LiSr2NH2 in Pnma | DFT-r2SCAN | number of 2p electrons per nitrogen atom in filled states 4.9 | centroid of the occupied N 2p PDOS (E_VBM = 0) -0.32 eV | number of 1s electrons per hydrogen atom in filled states 1.6 | centroid of the occupied H 1s PDOS (E_VBM = 0) -2.80 eV
WO3 in P63cm | DFT-r2SCAN | number of 5d electrons per tungsten atom in filled states 3.0 | centroid of the occupied W 5d PDOS (E_VBM = 0) -4.39 eV | number of 2p electrons per oxygen atom in filled states 4.8 | centroid of the occupied O 2p PDOS (E_VBM = 0) -2.74 eV
K2NpIr3O12 in R-3m | DFT-r2SCAN | number of 3p electrons per potassium atom in filled states 6.0 | occupied K 3p band center relative to the Fermi level -13.16 eV | number of 6d electrons per neptunium atom in filled states 1.6 | occupied Np 6d band center relative to the Fermi level -4.33 eV | number of 5f electrons per neptunium atom in filled states 3.6 | occupied Np 5f band center relative to the Fermi level -1.94 eV
UHfSe4 in C2/m | r²SCAN+rVV10 | number of 6d electrons per uranium atom in filled states 2.4 | number of 5f electrons per uranium atom in filled states 2.9 | occupied U 5f band center relative to the Fermi level -1.16 eV | number of 5d electrons per hafnium atom in filled states 2.6 | number of 4p electrons per selenium atom in filled states 4.4 | occupied Se 4p band center relative to the Fermi level -3.10 eV
VCoP2 in Pmc21 | DFT-r2SCAN | number of 3d electrons per vanadium atom in filled states 4.1 | occupied V 3d band center relative to the Fermi level -2.35 eV | number of 3d electrons per cobalt atom in filled states 8.0 | occupied Co 3d band center relative to the Fermi level -2.38 eV | number of 3p electrons per phosphorus atom in filled states 3.6 | occupied P 3p band center relative to the Fermi level -4.72 eV
Pt4B3 in C2/c | DFT-r2SCAN | number of 5d electrons per platinum atom in filled states 8.7 | occupied Pt 5d band center relative to the Fermi level -4.49 eV | number of 2p electrons per boron atom in filled states 2.4 | occupied B 2p band center relative to the Fermi level -5.35 eV
C4H7N8NaO3 in P-1 | r²SCAN+rVV10 | number of 2p electrons per carbon atom in filled states 2.4 | centroid of the occupied C 2p PDOS (E_VBM = 0) -5.79 eV | number of 2p electrons per oxygen atom in filled states 4.9 | centroid of the occupied O 2p PDOS (E_VBM = 0) -3.11 eV | number of 2p electrons per nitrogen atom in filled states 3.4 | centroid of the occupied N 2p PDOS (E_VBM = 0) -4.21 eV
Na2Cr2US6 in C2/m | DFT-r2SCAN | number of 3d electrons per chromium atom in filled states 4.7 | centroid of the occupied Cr 3d PDOS (E_VBM = 0) -2.84 eV | number of 6d electrons per uranium atom in filled states 2.4 | number of 5f electrons per uranium atom in filled states 2.9 | centroid of the occupied U 5f PDOS (E_VBM = 0) -0.88 eV | number of 3p electrons per sulfur atom in filled states 4.7